CCr₂Ge₂Sc₂ (C2/m) was studied in DFT-r2SCAN, where its n(Sc 3d) per atom summed over filled states equals 1.8, its centroid of the occupied Sc 3d PDOS (EF = 0) equals -2.44 eV, its n(Cr 3d) per atom summed over filled states equals 5.1, its centroid of the occupied Cr 3d PDOS (EF = 0) equals -2.42 eV, its n(Ge 4s) per atom summed over filled states equals 1.4 and its centroid of the occupied Ge 4s PDOS (EF = 0) equals -9.38 eV.
C₆H₅N₃OS (P2₁) was studied in r2SCAN+rVV10, where its n(N 2p) per atom summed over filled states equals 3.4, its occupied N 2p band center relative to the valence band maximum equals -4.31 eV, its n(S 3p) per atom summed over filled states equals 3.5 and its occupied S 3p band center relative to the valence band maximum equals -3.83 eV.
Within DFT-HSE06, AsCs₃GeLi₂P₂ (Cmcm) is found to have a calculated Eg (direct) of 1.63 eV and a calculated fundamental gap including spin–orbit effects of 1.58 eV.
Within DFT-r2SCAN, F₆RuSr (P1̄) is found to have an E_form of -2.87 eV per atom.
C₃SiVW (Cm) was studied in DFT-r2SCAN, where its calculated band gap Eg equals 0.00 eV.
Within r2SCAN+rVV10, As₂CdSn₂ (I4₁/amd) is found to have a volume of 29.6 Å3/atom.
Within r2SCAN shifted to the HSE06 gap, AlGd₃S₆ (Cmc2₁) is found to have a direct optical absorption onset E_onset at 1 μm⁻¹ of 3.28 eV, a calculated absorption onset energy minus bandgap of 0.15 eV, a direct optical absorption onset E_onset at 10 μm⁻¹ of 3.59 eV, an absorption coefficient at 589 nm from direct transitions of 0.00 per μm and a η_max of an ideal 0.5 μm thick solar cell (direct transitions only) of 2.4 %.
The (011) surface of SnSO4 (P-1) (ending in Sn over 2 O, from the bulk band edges) was studied in DFT-HSE06, where its valence band maximum below the vacuum level equals 5.47 eV.
Cd₄S₅Zn (R3m) was studied in derived from a search for surface states (r2SCAN+rVV10), where its fraction of the bulk semilocal band gap retained at the surface equals 100 %.
Within PET-OMAD-S (machine-learned potential), Ga4As3P (Cm) is found to have a VRH shear modulus G of 38.72 GPa, a Hill Young's modulus EH of 97.31 GPa, a largest normal-mode wavenumber at the simulation cell's Brillouin-zone center of 333.3 1/cm, an energy of mixing ΔE_mix (reference states: GaAs and GaP, both in space group P63mc) of 4.660 meV/atom, a VRH Poisson's ratio of 0.257 and a Vickers hardness (empirical model) of 5.846 GPa.
Within r2SCAN+rVV10 with HSE06 band edges, cubic GaN(110)/cubic La₂O₃(110) is found to have a ΔEv (GaN relative to La₂O₃) of 0.92 eV and a ΔEc (GaN relative to La₂O₃) of -0.99 eV. As measured, the interface of GaN with La2O3 has a valence band offset of 1.9 eV (GaN's edge is the higher, MBE film, XPS) and a conduction band offset of 1.47 eV (La2O3's edge is the higher, film, MBE La2O3, XPS).
Ni₃Sc (R3̄m) was studied in DFT-r2SCAN, where its DOS at the Fermi level equals 0.81 per eV per atom.
Nb2FeB2 (Immm) was studied in DFT-r2SCAN, where its Vzz(B) equals 0.22 ×10²¹ V/m², its asymmetry parameter η of the B EFG tensor equals 0.51, its B quadrupolar coupling magnitude equals 0.215 MHz and its highest zero-field quadrupole resonance frequency of the B nuclei equals 0.112 MHz.
Within r2SCAN+rVV10 shifted to the HSE06 gap, Ca₃Ga₂Sb₄ (C2/c) is found to have a calculated absorption onset energy minus bandgap of 0.99 eV, a direct optical absorption onset E_onset at 10 μm⁻¹ of 1.82 eV, an absorption coefficient at 589 nm from direct transitions of 17 per μm and a η_max of an ideal 0.5 μm thick solar cell (direct transitions only) of 2.6 %.
InN₅Sc₄ (Immm) was studied in DFT-r2SCAN, where its softest optical mode frequency at q = 0 (negative if unstable) equals 121.4 1/cm.
Within r2SCAN+rVV10, Pb5Te4S (R-3m) is found to have an electron effective mass in the ab plane of 0.20 m_0 and an electron m* (∥ c) of 0.18 m_0.
CrSbO4 (I-4m2) was studied in r2SCAN+U, where its net magnetization equals 0.00 μB/atom.
AgGa₄Pd₃Sr₂ (P4̄m2) was studied in DFT-r2SCAN, where its unscreened Drude plasma energy equals 4.97 eV, its minimum unscreened ħω_p over polarizations equals 3.98 eV, its lowest plasmon frequency equals 11.23 eV, its localised surface plasmon Q factor (−ε1/ε2) for 633 nm light equals 1.3, its solar absorptance αs (opaque) equals 27 % and its luminous transmittance T_lum for a 10 nm thin film equals 38 %.
H₅K₂Ti (P4/mmm) was studied in PBEsol+DMFT, where its maximum long-time d-shell magnetic moment in the paramagnetic phase equals 0.844 μ_B, its maximum equal-time d-shell moment equals 1.508 μ_B and its quasiparticle mass enhancement equals 2.886.
Within DFT-r2SCAN, AlRh₄Sc₂Zn (P4/mmm) is found to have a 400–700 nm absorption cross section per volume of a sphere in water in the small-particle limit of 18 μm²/μm³ and a 700–1350 nm absorption cross section per volume of a sphere in water in the small-particle limit of 5.0 μm²/μm³.
Within r2SCAN + spin-orbit coupling, holes in HfGa2 (I41/amd) (remark: The undoped crystal's own electrons and holes change the coefficient by 10 μV/K or more up to 10²¹ per cm³ at 300 K, up to 10²¹ at 600 K and up to 10²¹ at 900 K, and the second set's often at heavier doping and lower temperature too. Those values hang on the overlap, and on giving electrons and holes the same relaxation time. HSE06 gives these bands no gap) is found to have a Seebeck coefficient at 600 K and a carrier concentration of 1e+21 cm⁻³ of 7 μV K⁻¹.
TiV₃ (Fm3̄m) was studied in DFT-r2SCAN, where its crystallographic density Dx equals 5.59 g cm⁻³, its decomposition energy ΔEd (compound minus competing phases) equals 22 meV/atom, its cohesive energy (E_coh) equals 4.67 eV per atom and its density of states at the Fermi level equals 1.18 per eV per atom.
C₃Ga₃Nb₄W₂ (C2/c) was studied in DFT-r2SCAN, where its volume equals 14.0 Å3/atom.
Pt₂ScTi (P2₁/m) was studied in DFT-r2SCAN, where its volume equals 17.3 Å3/atom.
BiCuTe (Pnma) was studied in r2SCAN+rVV10, where its bulk elastic modulus equals 45 GPa.
Al₂Ir₂NiTi₂V (P4̄m2) was studied in DFT-r2SCAN, where its elastic tensor component C11 equals 361 GPa, its elastic tensor component C12 equals 81.7 GPa, its elastic tensor component C13 equals 154 GPa, its elastic tensor component C33 equals 289 GPa, its elastic tensor component C44 equals 141 GPa and its elastic tensor component C66 equals 71.5 GPa.
Within DFT-HSE06, a random alloy of Mo0.125W0.875O3 (P21/c) is found to have a calculated band gap Eg of 2.88 eV.
Fe2Ni2PdPt2 (C2/m) was studied in DFT-r2SCAN, where its minimum Fe–Pt interatomic distance equals 2.55 Å, its minimum Fe–Pd interatomic distance equals 2.61 Å and its minimum Ni–Pt interatomic distance equals 2.61 Å.
tungsten trioxide (WO₃) (P6₃/m) was studied in r2SCAN+U, where its crystallographic density Dx equals 6.24 g cm⁻³ and its decomposition energy ΔEd (compound minus competing phases) equals 138 meV/atom. As measured, WO3 (P21/c) has a density of 7.16 g/cm³ (specific gravity).
Cu₂Hf₄O (Fd3̄m) was studied in DFT-r2SCAN, where its volume equals 15.9 Å3/atom.
BiClMnSe₂ (C2/m) was studied in r2SCAN+rVV10, where its Cl quadrupolar coupling magnitude equals 12.8 MHz and its highest zero-field quadrupole resonance frequency of the Cl nuclei equals 6.81 MHz.
Within r2SCAN with HSE06 band edges, interstitial Ga in SrGa2O4 (P21) (in the growth that favours it most) (remark: further charges may be stable) is found to have a defect formation energy at the valence band maximum (q = +3) of -7.30 eV, a defect formation energy at the valence band maximum (q = +2) of -4.25 eV and a defect formation energy at the valence band maximum (q = +1) of -1.77 eV.